Computed values

HgZnSeS [Cc] was studied in DFT (PBEsol) (remark: doubtful: the gap is so narrow that the bands may be inverted), where its electron effective mass m* equals 0.03 m0. Li4TiS4 [I-42m] was studied in hybrid DFT (HSE06), where its electron effective mass m* equals 1.06 m0. C3BrN [P2_1/m] (pressure: 8 GPa) was studied in rev-vdW-DF2, where its electron effective mass m* equals 0.72 m0. Within hybrid DFT (HSE06), RbKCu4Cl4I2 [Pm] (+1.5% (100) biaxial strain) is found to have an electron effective mass m* of 0.37 m0. Within r2SCAN+rVV10, Rb3NaAu2As2 [Pm] is found to have an electron effective mass m* of 0.34 m0. Within DFT-LDA, Al5NP4 [Imm2] is found to have an electron effective mass m* of 0.42 m0. Rb2ScInTe4 [I-42m] was studied in r2SCAN+rVV10, where its electron effective mass m* equals 2.80 m0. Within DFT (r2SCAN), FeSbO4 [I41md] is found to have an electron effective mass m* of 0.60 m0. C7H7BBr2O4 [P-1] was studied in r2SCAN+rVV10, where its electron effective mass m* equals 3.00 m0. TlAlF4 [I4/mcm] was studied in DFT (r2SCAN), where its electron effective mass m* equals 0.56 m0. A sheet of CuAsO2 [P-1] (2 layers) was studied in rVV10, where its electron effective mass m* equals 1.17 m0. Ca2MgTeO6 [C2/m] was studied in rSCAN, where its electron effective mass m* equals 0.52 m0.